DFT results

With r2SCAN meta-GGA, we obtain for tetragonal Ba2CuAu3Al4 (space group No. 115) a ΔE_hull of 77 meV per atom, an E_coh per atom of 3.79 eV atom⁻¹, a DOS at the Fermi level of 0.61 per eV per atom, a Sommerfeld constant without mass enhancement of 14.4 mJ/(mol K²), a ρ of 7.73 g/cc and an E_form (SOC) of -0.550 eV atom⁻¹.
With r2SCAN meta-GGA, we obtain for tetragonal Ag5(PO4)Se (space group No. 129) a C_V at 50 K of 96 J/(mol K), a C_V at 100 K of 154 J/(mol K), a C_V at 200 K of 201 J/(mol K), a C_V at 298 K of 226 J/(mol K), a C_V at 600 K of 256 J/(mol K) and a C_V at 1000 K of 267 J/(mol K).
With r2SCAN meta-GGA, we obtain for rhombohedral La2PdAl3 (space group No. 166) a ΔE_hull of 22 meV per atom, an E_coh per atom of 4.46 eV atom⁻¹, a DOS at the Fermi level of 0.52 per eV per atom, a Sommerfeld constant without mass enhancement of 7.32 mJ/(mol K²) and a ρ of 6.00 g/cc.
Calculations on orthorhombic NbNiSi (space group No. 62) with r2SCAN meta-GGA yield a phonon entropy S_ph(50 K) of 3.3 J/(mol K), a phonon entropy S_ph(100 K) of 17.1 J/(mol K), a phonon entropy S_ph(200 K) of 48.6 J/(mol K), a phonon entropy S_ph(298 K) of 73.2 J/(mol K), a phonon entropy S_ph(600 K) of 121.8 J/(mol K) and a phonon entropy S_ph(1000 K) of 159.0 J/(mol K).
Calculations on VFeCoGe (space group F-43m) with r2SCAN meta-GGA yield a ΔE_hull of 112 meV per atom, an E_coh per atom of 4.67 eV atom⁻¹, a DOS at the Fermi level of 0.30 per eV per atom, a Sommerfeld constant without mass enhancement of 2.80 mJ/(mol K²) and a ρ of 8.49 g/cc.
Calculations on MoCo3 (space group R-3m) with PBEsol+DMFT yield a Sommerfeld coefficient γ of 18.428 mJ/(mol K²).
With GGA-PBEsol, we obtain for tetragonal ordered In0.4Al0.6Sb (space group No. 119) a lowest Γ-point phonon frequency excluding acoustic modes (imaginary reported as negative) of 39.16 1/cm, an orientation-averaged linear thermal expansion coefficient α_L(300 K) of 3.487 ppm/°C, a Grüneisen parameter at 300 K of 0.415, a molar heat capacity at constant pressure and 300 K of 46.80 J/(mol K) and an entropy at 298.15 K of 77.00 J/(mol K).
Calculations on rhombohedral ScMgPd4Ga2 (space group No. 166) with r2SCAN meta-GGA yield a ΔE_hull of 7 meV per atom, an E_coh per atom of 4.27 eV atom⁻¹, a DOS at the Fermi level of 0.34 per eV per atom, a Sommerfeld constant without mass enhancement of 6.32 mJ/(mol K²) and a ρ of 8.54 g/cc.
With PBEsol+DMFT, we obtain for tetragonal V2Mn (space group No. 139) a Sommerfeld coefficient γ of 4.056 mJ/(mol K²).
With r2SCAN+rVV10, we obtain for monoclinic Tl3AmS3 (space group No. 11) a ΔE_hull of 4 meV per atom, an E_coh per atom of 3.71 eV atom⁻¹, a DOS at the Fermi level of 0.39 per eV per atom, a Sommerfeld constant without mass enhancement of 6.44 mJ/(mol K²), a ρ of 7.76 g/cc and an E_form (SOC) of -0.969 eV atom⁻¹.
Calculations on tetragonal YZrAu4 (space group No. 123) with r2SCAN meta-GGA yield a ΔE_hull of 4 meV per atom, an E_coh per atom of 4.69 eV atom⁻¹, a DOS at the Fermi level of 0.33 per eV per atom, a Sommerfeld constant without mass enhancement of 4.62 mJ/(mol K²), a ρ of 13.59 g/cc and an E_form (SOC) of -0.797 eV atom⁻¹.
With r2SCAN meta-GGA, we obtain for cubic Lu4Os7Ge6 (space group No. 229) a ΔE_hull of 16 meV per atom, an E_coh per atom of 6.19 eV atom⁻¹, a DOS at the Fermi level of 0.83 per eV per atom, a Sommerfeld constant without mass enhancement of 33.5 mJ/(mol K²), a ρ of 14.58 g/cc and an E_form (SOC) of -0.471 eV atom⁻¹.